Computed values

Ca3Ga2O6 (I4/mmm), O migration by the vacancy mechanism, charge: -2, path: the easiest / r²SCAN on a learned potential's paths / migration barrier 0.48 eV
bixbyite indium oxide, Hf interstitial migration, q=+4 / r2SCAN meta-GGA (remark: In r2SCAN a form with the displaced host atom further from the guest, or the host further rearranged, lies up to 0.9 eV below the lowest compact form) / 3D migration barrier 1.60 eV
bixbyite scandium oxide, Cl interstitial migration, q=+1 / r2SCAN meta-GGA (remark: this method missed its lab check) / 3D migration barrier 1.79 eV
La2Zr2O7 (Fd-3m), La migration by the vacancy mechanism, charge: 3, path: the easiest / r²SCAN on a learned potential's paths / migration barrier 2.66 eV
wurtzite beryllium oxide, Cl interstitial migration, q=-1 / RPA+ on r²SCAN's orbitals (remark: this method missed its lab check) / 3D migration barrier 2.06 eV
Zr3Fe2Si3 (Cmcm), Si interstitial migration, path: the easiest / r²SCAN on a learned potential's paths / migration barrier 3.02 eV
ordered Ga1.5Al0.5O3 (R-3), O vacancy (V_{O}) diffusion, ion charge: -2, path: the easiest / HSE06 on a learned potential's paths / migration barrier 1.38 eV
zinc-blende gallium arsenide, Na interstitial migration, q=+1 / RPA+ on r²SCAN's orbitals / 3D migration barrier 1.01 eV
Ba2Ag2NiO2Se2 (I4/mmm), Ag vacancy (V_{Ag}) diffusion, ion charge: 1, path: the easiest / r²SCAN on a learned potential's paths / migration barrier 0.14 eV
ordered Ga0.25Al0.75P (P-43m), Al vacancy (V_{Al}) diffusion, ion charge: 3, path: the easiest / r²SCAN on a learned potential's paths / migration barrier 1.81 eV
zinc-blende boron nitride, O interstitial migration, q=0 / CCSD(T) embedded in RPA+ (remark: this method missed its lab check) / 3D migration barrier 2.30 eV
ordered In0.5Al0.5As (R3m), Al vacancy (V_{Al}) diffusion, ion charge: 3, path: the easiest / r²SCAN+rVV10 on a learned potential's paths / migration barrier 1.74 eV